First-principles data

## Ge1 Pb1 Se2 (P4/nmm), at the lattice parameters of PbSnSe₂
DFT-PBEsol results
calculated bandgap: 0.48 eV

## S6 Sn1 Ti1 Zr1 (Cm), ε_biax = -1.6% in the (001) plane
HSE06+D3(BJ) results
calculated bandgap: 0.94 eV

## Cl6 Cs1 Ni1 Ru1 (P312)
DFT-HSE06 results
calculated bandgap: 2.12 eV

## hcp Ar (P6₃/mmc), at 2 GPa
GW (G0W0 from r2SCAN) results
calculated bandgap: 13.44 eV
measured: Ar (solid, Fm-3m) at ambient pressure: band gap = 13.85 eV (exciton series limit, solidified gas, electron energy loss)

## Al3 C1 Co8 (P422), at the lattice parameters of W₈Al₃C
BEEF-vdW results
calculated bandgap: 0.00 eV

## Fe1 Mn1 Se4 (P2/m)
DFT-HSE06 results
calculated bandgap: 0.00 eV

## Tl2HoYSe4 (P2/m)
DFT-HSE06 results
remark: 4f levels left out
calculated bandgap: 1.70 eV

## Al1 La1 Mg1 Y1 (F4̄3m)
DFT-HSE06 results
calculated bandgap: 0.00 eV

## Cs1 Hf1 Ni1 S3 (Cmcm)
DFT-HSE06 results
calculated bandgap: 1.14 eV

## Ag1 H6 Pt1 Tl1 (P312)
DFT-HSE06 results
calculated bandgap: 1.50 eV

## Pd8 Ru1 (I4/mmm)
DFT-r2SCAN results
calculated bandgap: 0.00 eV

## AgGa₀.₆₂₅Al₀.₃₇₅Se₂ (I4̄2d), substitutionally disordered alloy
DFT-HSE06 results
calculated bandgap: 1.70 eV